DFT results

AlB2-type TiB2 (P6/mmm, #191) | DFT (PBEsol) | unit cell volume (Z = 1): 25.11 Å³
ScNiAl2 (P4/mmm, #123) | DFT (r2SCAN) | cell volume: 61.08 Å³ | number of atoms in the cell: 4